Calculations on RhTi<sub>7</sub> (space group C2/m, No. 12) with GGA-PBE yield a formation enthalpy of -0.21 eV/atom.

With r²SCAN, we obtain for TaW<sub>2</sub> (space group I4/mmm, No. 139) a cell volume per atom of 16.5 Å³/atom.